Computed values

* CrFeIr2 (space group P2/m), 2 + 2 superlattice: PBEsol (remark: doubtful) magnetic moment per atom 0.2 μB/atom